Calculated properties

1. Mg₅La₆Sb (space group Cmmm, No. 65): r2SCAN meta-GGA occupation n_5d per La atom 2.6, barycentre of the filled part of the La 5d band referenced to the Fermi energy -1.22 eV, occupation n_4f per La atom 0.1, barycentre of the filled part of the La 4f band referenced to the Fermi energy -0.79 eV, occupation n_5s per Sb atom 1.5, barycentre of the filled part of the Sb 5s band referenced to the Fermi energy -9.32 eV
2. Ga₂Au₃Pt (space group Cmc2₁, No. 36): r2SCAN meta-GGA occupation n_5d per Pt atom 9.1, barycentre of the filled part of the Pt 5d band referenced to the Fermi energy -3.29 eV, occupation n_5d per Au atom 9.6, barycentre of the filled part of the Au 5d band referenced to the Fermi energy -4.78 eV, occupation n_4s per Ga atom 1.3, barycentre of the filled part of the Ga 4s band referenced to the Fermi energy -6.95 eV
3. Cr₃Al₂CoS₈ (space group R3m, No. 160): r2SCAN meta-GGA occupation n_3d per Co atom 7.7, normalized first moment of the occupied Co 3d projected density of states about the VBM -1.75 eV, occupation n_3p per Al atom 1.6, occupation n_3d per Cr atom 4.7, normalized first moment of the occupied Cr 3d projected density of states about the VBM -2.95 eV, occupation n_3p per S atom 4.7
4. Pd₁₂Mn₃Ti (space group P4/mmm, No. 123): r2SCAN meta-GGA occupation n_3d per Ti atom 2.6, barycentre of the filled part of the Ti 3d band referenced to the Fermi energy -2.56 eV, occupation n_3d per Mn atom 5.4, barycentre of the filled part of the Mn 3d band referenced to the Fermi energy -2.91 eV, occupation n_4d per Pd atom 9.3, barycentre of the filled part of the Pd 4d band referenced to the Fermi energy -2.79 eV
5. GaNi₂Er₂ (space group Immm, No. 71): r2SCAN meta-GGA occupation n_5d per Er atom 2.2, barycentre of the filled part of the Er 5d band referenced to the Fermi energy -2.39 eV, occupation n_3d per Ni atom 8.9, barycentre of the filled part of the Ni 3d band referenced to the Fermi energy -2.05 eV, occupation n_4s per Ga atom 1.2, barycentre of the filled part of the Ga 4s band referenced to the Fermi energy -7.03 eV
6. ZrCuNS (space group R3̄m, No. 166): r2SCAN meta-GGA occupation n_3d per Cu atom 9.8, normalized first moment of the occupied Cu 3d projected density of states about the VBM -2.20 eV, occupation n_4d per Zr atom 2.1, normalized first moment of the occupied Zr 4d projected density of states about the VBM -4.15 eV, occupation n_2p per N atom 4.1, normalized first moment of the occupied N 2p projected density of states about the VBM -3.67 eV
7. CuPd₃Ba₂ (space group R3̄m, No. 166): r2SCAN meta-GGA occupation n_5p per Ba atom 5.9, barycentre of the filled part of the Ba 5p band referenced to the Fermi energy -14.05 eV, occupation n_4d per Pd atom 9.6, barycentre of the filled part of the Pd 4d band referenced to the Fermi energy -2.94 eV, occupation n_3d per Cu atom 9.8, barycentre of the filled part of the Cu 3d band referenced to the Fermi energy -2.75 eV
8. Al₂InSc₉ (space group P4/mmm, No. 123): r2SCAN meta-GGA occupation n_3p per Al atom 2.8, barycentre of the filled part of the Al 3p band referenced to the Fermi energy -1.84 eV
9. ZnAgY₂As₂O₂ (space group P4̄m2, No. 115): r2SCAN meta-GGA occupation n_4s per As atom 1.7, barycentre of the filled part of the As 4s band referenced to the Fermi energy -10.70 eV, occupation n_4p per As atom 4.2, barycentre of the filled part of the As 4p band referenced to the Fermi energy -2.45 eV, occupation n_2p per O atom 4.9, barycentre of the filled part of the O 2p band referenced to the Fermi energy -4.11 eV
10. CsKPtP2 (space group Cmcm): r2SCAN+rVV10 occupation n_5p per Cs atom 6.0, normalized first moment of the occupied Cs 5p projected density of states about the VBM -9.87 eV, occupation n_3p per K atom 6.0, normalized first moment of the occupied K 3p projected density of states about the VBM -15.03 eV, occupation n_5d per Pt atom 9.0, normalized first moment of the occupied Pt 5d projected density of states about the VBM -3.00 eV
11. CaPb2SnSe4 (space group P2/m): r2SCAN+rVV10 occupation n_4p per Se atom 4.8, normalized first moment of the occupied Se 4p projected density of states about the VBM -3.08 eV
12. Bi₂InHf (space group R3̄m, No. 166): r2SCAN+rVV10 occupation n_6s per Bi atom 1.8, barycentre of the filled part of the Bi 6s band referenced to the Fermi energy -11.13 eV, occupation n_6p per Bi atom 3.2, barycentre of the filled part of the Bi 6p band referenced to the Fermi energy -3.21 eV
13. Cr₄LaC₄ (space group I4/m, No. 87): r2SCAN meta-GGA occupation n_5d per La atom 2.1, occupation n_4f per La atom 0.3, barycentre of the filled part of the La 4f band referenced to the Fermi energy -2.46 eV, occupation n_3d per Cr atom 5.0, barycentre of the filled part of the Cr 3d band referenced to the Fermi energy -2.62 eV, occupation n_2p per C atom 3.2
14. Sn₄InAg₁₅ (space group P4/mmm, No. 123): r2SCAN meta-GGA occupation n_5s per Sn atom 1.7, barycentre of the filled part of the Sn 5s band referenced to the Fermi energy -7.42 eV, occupation n_5p per Sn atom 3.1, barycentre of the filled part of the Sn 5p band referenced to the Fermi energy -3.33 eV
15. Ba2SrSeO6 (space group Fm-3m): r2SCAN meta-GGA occupation n_5p per Ba atom 5.9, normalized first moment of the occupied Ba 5p projected density of states about the VBM -10.99 eV, occupation n_4p per Se atom 1.3, normalized first moment of the occupied Se 4p projected density of states about the VBM -5.67 eV, occupation n_2p per O atom 5.1, normalized first moment of the occupied O 2p projected density of states about the VBM -1.96 eV
16. CdNa₄TeO₆ (space group C2, No. 5): r2SCAN meta-GGA occupation n_2p per O atom 5.2, normalized first moment of the occupied O 2p projected density of states about the VBM -1.90 eV
17. GdNiSO₇H₃ (space group Pnma, No. 62): r2SCAN+U occupation n_1s per H atom 0.3, normalized first moment of the occupied H 1s projected density of states about the VBM -6.08 eV, occupation n_3p per S atom 1.2, normalized first moment of the occupied S 3p projected density of states about the VBM -7.16 eV, occupation n_2p per O atom 5.0, normalized first moment of the occupied O 2p projected density of states about the VBM -3.59 eV
18. Sn₅Zn₄Rb₆S₁₇ (space group I4̄m2, No. 119): r2SCAN+rVV10 occupation n_5p per Sn atom 2.0, occupation n_3p per S atom 4.9, normalized first moment of the occupied S 3p projected density of states about the VBM -1.69 eV
19. IrGaYO₆ (space group P3̄1c, No. 163): r2SCAN meta-GGA occupation n_5d per Ir atom 6.0, normalized first moment of the occupied Ir 5d projected density of states about the VBM -4.94 eV, occupation n_2p per O atom 4.9, normalized first moment of the occupied O 2p projected density of states about the VBM -3.09 eV
20. MgHfS₃O₁₂ (space group R3c, No. 161): r2SCAN meta-GGA occupation n_5d per Hf atom 1.7, normalized first moment of the occupied Hf 5d projected density of states about the VBM -4.72 eV, occupation n_3p per S atom 1.2, normalized first moment of the occupied S 3p projected density of states about the VBM -6.27 eV, occupation n_2p per O atom 4.9, normalized first moment of the occupied O 2p projected density of states about the VBM -2.98 eV
21. Ag₂NO₃Cl (space group Pnma, No. 62): r2SCAN meta-GGA occupation n_4d per Ag atom 9.9, normalized first moment of the occupied Ag 4d projected density of states about the VBM -1.82 eV, occupation n_2p per N atom 1.8, normalized first moment of the occupied N 2p projected density of states about the VBM -8.89 eV, occupation n_3p per Cl atom 5.6, normalized first moment of the occupied Cl 3p projected density of states about the VBM -3.17 eV
22. CoFeSb₄ (space group P2/m, No. 10): r2SCAN meta-GGA occupation n_5p per Sb atom 3.3, barycentre of the filled part of the Sb 5p band referenced to the Fermi energy -3.25 eV
23. Pt₂YO₆ (space group P3̄1m, No. 162): r2SCAN meta-GGA occupation n_4d per Y atom 1.1, barycentre of the filled part of the Y 4d band referenced to the Fermi energy -3.73 eV, occupation n_5d per Pt atom 7.5, barycentre of the filled part of the Pt 5d band referenced to the Fermi energy -4.10 eV, occupation n_2p per O atom 4.8, barycentre of the filled part of the O 2p band referenced to the Fermi energy -3.56 eV
24. Ga₃InRh (space group P1, No. 1): r2SCAN meta-GGA occupation n_4s per Ga atom 1.1, barycentre of the filled part of the Ga 4s band referenced to the Fermi energy -6.44 eV, occupation n_4p per Ga atom 1.9, barycentre of the filled part of the Ga 4p band referenced to the Fermi energy -3.57 eV
25. AlTiSc₂ (space group P4/mmm, No. 123): r2SCAN meta-GGA occupation n_3d per Sc atom 1.9, barycentre of the filled part of the Sc 3d band referenced to the Fermi energy -1.37 eV, occupation n_3d per Ti atom 2.9, barycentre of the filled part of the Ti 3d band referenced to the Fermi energy -1.18 eV, occupation n_3p per Al atom 2.8, barycentre of the filled part of the Al 3p band referenced to the Fermi energy -2.04 eV
26. Ag₉Pd₃Ba (space group C2/m, No. 12): r2SCAN meta-GGA occupation n_5p per Ba atom 6.0, barycentre of the filled part of the Ba 5p band referenced to the Fermi energy -13.70 eV, occupation n_4d per Pd atom 9.6, barycentre of the filled part of the Pd 4d band referenced to the Fermi energy -2.35 eV, occupation n_4d per Ag atom 9.9, barycentre of the filled part of the Ag 4d band referenced to the Fermi energy -4.66 eV
27. SnCu₃La₂Ge₄ (space group P4̄m2, No. 115): r2SCAN meta-GGA occupation n_4p per Ge atom 3.0, barycentre of the filled part of the Ge 4p band referenced to the Fermi energy -3.41 eV
28. GaMg₃La₄ (space group P4/mmm, No. 123): r2SCAN meta-GGA occupation n_4p per Ga atom 2.0, barycentre of the filled part of the Ga 4p band referenced to the Fermi energy -1.50 eV
29. Li2CdUSe4 (space group P2/m): r2SCAN meta-GGA occupation n_4d per Cd atom 10, normalized first moment of the occupied Cd 4d projected density of states about the VBM -8.82 eV, occupation n_6d per U atom 2.4, occupation n_5f per U atom 2.9, normalized first moment of the occupied U 5f projected density of states about the VBM -1.00 eV, occupation n_4p per Se atom 4.8
30. GaLi₂ (space group Cmcm, No. 63): r2SCAN meta-GGA occupation n_4s per Ga atom 1.2, barycentre of the filled part of the Ga 4s band referenced to the Fermi energy -6.15 eV, occupation n_4p per Ga atom 2.9, barycentre of the filled part of the Ga 4p band referenced to the Fermi energy -1.93 eV
31. Ti₂CeBaO₅ (space group P4/mmm, No. 123): r2SCAN+U occupation n_5p per Ba atom 5.9, barycentre of the filled part of the Ba 5p band referenced to the Fermi energy -14.02 eV, occupation n_5d per Ce atom 1.6, barycentre of the filled part of the Ce 5d band referenced to the Fermi energy -4.35 eV, occupation n_4f per Ce atom 1.2, barycentre of the filled part of the Ce 4f band referenced to the Fermi energy -1.13 eV
32. In₂PtY₅ (space group Pbam, No. 55): r2SCAN meta-GGA occupation n_4d per Y atom 2.0, barycentre of the filled part of the Y 4d band referenced to the Fermi energy -1.73 eV, occupation n_5d per Pt atom 8.9, barycentre of the filled part of the Pt 5d band referenced to the Fermi energy -3.79 eV, occupation n_5s per In atom 1.2, barycentre of the filled part of the In 5s band referenced to the Fermi energy -5.65 eV